Computed values

PBEsol predicts that tetragonal Ba2O6SnZr in P4/mmm has a unit cell volume (10 atoms) of 143.1 Å³ and a volume per atom of 14.31 Å³.
r2SCAN+U+rVV10 gives triclinic C12H14MnN4O14 in P-1 a cell volume V of 416.7 Å³ and a number of atoms in the cell of 45.
r2SCAN+rVV10 gives orthorhombic BiNi10Se3Ta2 in Amm2 a volume of the conventional unit cell (Z = 2) of 482.9 Å³.
revPBE gives rock-salt OZr in Fm-3m a unit cell volume (Z = 4) of 98.57 Å³ and a volume per atom of 12.32 Å³.
AM05 predicts that CaMgAuSi2 in I-4m2 has a unit cell volume (Z = 2) of 189.9 Å³.
PBEsol gives trigonal Hg2MgSSe2 in P3m1 a unit cell volume (Z = 2) of 320.8 Å³ and a volume per atom of 26.74 Å³.
r2SCAN+rVV10 predicts that rhombohedral BrMo3Te3 in R-3 has a volume of the conventional unit cell (hexagonal axes, 42 atoms) of 1087 Å³.
r2SCAN predicts that Mn2Co5Si12 in I4/mmm has a volume of the unit cell (Z = 2) of 469.3 Å³ and a volume per atom of 12.35 Å³.